First-principles data

## 24R-carborundum [R3m, no. 160], aluminum incorporated on the carbon sublattice (AlC), 3a (0, 0, 0.24)
DFT-HSE06 results
remark: further charges may be stable
(3+/2+) CTL above the VBM: 0.77 eV
(3+/2+) CTL below the CBM: 1.84 eV
(2+/+) CTL above the VBM: 0.78 eV
(2+/+) CTL below the CBM: 1.82 eV
(+/0) CTL above the VBM: 1.27 eV
donor ionization energy (+/0): 1.34 eV

## Ca2ZrTiSi2O10 [P-1, no. 2], lithium incorporated on the calcium sublattice (LiCa)
DFT-HSE06 results
remark: further charges may be stable
(2+/+) CTL above the VBM: 0.79 eV
(2+/+) CTL below the CBM: 4.22 eV
(+/0) CTL above the VBM: 1.12 eV
donor ionization energy (+/0): 3.90 eV
acceptor ionization energy (0/-): 1.15 eV
(0/-) CTL below the CBM: 3.87 eV